Simulation summary

r2SCAN + spin-orbit coupling run on barium strontium telluride (BaSr5Te6) [C2/m, monoclinic] finished: intrinsic conductivity per unit relaxation time (σ/τ) at T = 900 K = 0.00011 ×10¹⁸ per Ω m s
HSE06 + spin-orbit coupling run on Be2GeSiAs4 [I-4, tetragonal] finished: intrinsic σ/τ along the a axis at 600 K = 4.5e-05 ×10¹⁸ per Ω m s, intrinsic σ/τ along the a axis at 900 K = 0.0038 ×10¹⁸ per Ω m s, undoped conductivity σ along lattice vector c divided by scattering time τ at 600 K = 3.6e-05 ×10¹⁸ per Ω m s, undoped conductivity σ along lattice vector c divided by scattering time τ at 900 K = 0.0031 ×10¹⁸ per Ω m s